learned potential, on a structure that it relaxed and DFT didn't gives the (001) face of tetragonal Au20 Co18 Ge3 in #139 (slab: large) a MLIP adsorption energy of C (MLIP-relaxed structure, no DFT relaxation) of 4.20 eV, an E_ads of CH3 (MLIP energy and geometry, no DFT relaxation) of 1.12 eV and an adsorption energy difference (C minus CH3) from a machine-learning interatomic potential at its own optimized geometry without DFT reoptimization of 3.08 eV.